{"formula": "ErTaRu2(110) surface", "sg": "Fm-3m", "xc": "r²SCAN", "work function φ [eV]": 3.9}
{"formula": "Mo5B6(131) surface", "sg": "Cmmm", "xc": "r²SCAN", "work function φ [eV]": 4.8}
{"formula": "Y3Ru(001) surface", "sg": "Pnma", "case": "terminated by Ru over Y", "xc": "r²SCAN", "work function φ [eV]": 3.2}
{"formula": "ErB2C2(001) surface", "sg": "P4/mbm", "case": "terminated by half a plane of Er over B2C2", "xc": "r²SCAN", "work function φ [eV]": 3.5}
{"formula": "CrB-type YGe(100) surface", "sg": "Cmcm", "case": "thickness t = 4.2 Å", "xc": "GGA-PBEsol", "work function φ [eV]": 3.7}
{"formula": "YCu4Si3(102) surface", "sg": "P4/mmm", "xc": "r²SCAN", "work function φ [eV]": 4.3}
{"formula": "B2 FeSi(111) surface", "case": "terminated by Fe over Si", "xc": "r²SCAN", "work function φ [eV]": 4.2}
{"formula": "MnPd8", "sg": "I4/mmm", "case": "(100) surface, 8.2 Å film", "xc": "HSE06", "remark": "doubtful", "work function φ [eV]": 4.6}
{"formula": "Pd5GeSb", "sg": "P4/mmm", "case": "(312) surface", "xc": "r2SCAN+rVV10", "work function φ [eV]": 4.7}
{"formula": "ScSnTe(101) surface", "sg": "P4/nmm", "case": "thickness t = 11.1 Å", "xc": "r2SCAN+SOC", "work function φ [eV]": 4.7}
{"formula": "TbAl2Si2(10-11) surface", "sg": "P-3m1", "case": "terminated by Al over Si", "xc": "r²SCAN", "work function φ [eV]": 3.5}
{"formula": "MgHfZrPd", "sg": "P4mm", "case": "(101) surface, ending in half a plane of Hf over Pd", "xc": "r²SCAN", "work function φ [eV]": 3.7}
{"formula": "LaPdIn4", "sg": "Cmcm", "case": "(150) surface", "xc": "r²SCAN", "work function φ [eV]": 3.9}
{"formula": "TaVB3(110) surface", "sg": "Cmcm", "case": "terminated by Ta over V", "xc": "r²SCAN", "work function φ [eV]": 4.4}
{"formula": "Ta2Si(100) surface", "sg": "Pnma", "case": "terminated by Ta over Ta", "xc": "r²SCAN", "work function φ [eV]": 4.4}
{"formula": "Fe5Co6Al(001) surface", "sg": "Immm", "case": "terminated by Fe2Co2 over Fe2Co2", "xc": "r²SCAN", "work function φ [eV]": 4.9}
{"formula": "Y4Mg3Ir2(10-2) surface", "sg": "P2/m", "xc": "r²SCAN", "work function φ [eV]": 3.0}
{"formula": "Mn4RuIr2Ga(116) surface", "sg": "I-4m2", "xc": "r²SCAN", "work function φ [eV]": 4.6}
{"formula": "CoGe2", "sg": "Cmce", "case": "(001) surface, ending in Ge over 2 Co", "xc": "r²SCAN", "work function φ [eV]": 4.5}
{"formula": "La3Ni(100) surface", "sg": "Pnma", "case": "terminated by 2 La over Ni", "xc": "r²SCAN", "work function φ [eV]": 2.8}
{"formula": "D022 TiAl3", "sg": "I4/mmm", "case": "(112) surface", "xc": "r²SCAN", "work function φ [eV]": 4.2}
{"formula": "Ti2NbAl(112) surface", "sg": "I4/mmm", "xc": "r²SCAN", "work function φ [eV]": 4.6}
{"formula": "Ta3TiVC5(110) surface", "sg": "I4mm", "case": "thickness t = 4.4 Å", "xc": "HSE06", "work function φ [eV]": 3.3}
{"formula": "Ir2RhAl8", "case": "slab cut parallel to the (001) plane, thickness: approx. 11 Å, indexing: ordered cell, substitution: Pt for outermost Al", "xc": "HSEsol", "work function φ [eV]": 5.2}